With r2SCAN meta-GGA, we obtain for Pb4MgTiNb2O12 (Pmm2) a unit cell volume (Z = 1) of 264.4 Å³ and a volume per atom of 13.22 Å³.
Calculations on Cd2Al2SiGeN6 (P1) with SevenNet-l3i5 (machine-learned potential) yield a unit-cell volume of 144.7 Å³ and a number of formula units Z of 1.
Calculations on MgCo2In (P4/mmm) with mBEEF yield a unit cell volume (Z = 1) of 55.57 Å³.
Calculations on Sr2AgAs (R-3m) with PET-OMat-S (machine-learned potential) yield a cell volume V (hexagonal axes) of 416.9 Å³ and a number of atoms in the cell of 12.
Calculations on FeNiCu2 (P4mm) with GGA-PBEsol yield a cell volume of 44.14 Å³, a number of atoms in the cell of 4 and a volume per atom of 11.03 Å³.
With r2SCAN meta-GGA, we obtain for lithium metaplumbate (C2/m) a volume of the conventional unit cell of 259.9 Å³ and a number of atoms in the cell of 24.
Calculations on GaSiTe (R-3m) with r2SCAN+rVV10 yield a volume of the conventional unit cell (hexagonal axes) of 479.7 Å³ and a number of formula units Z of 6.
With GGA-PBEsol, we obtain for NaHClF (Pmn2_1) a cell volume V of 128.9 Å³ and a number of atoms in the cell of 8.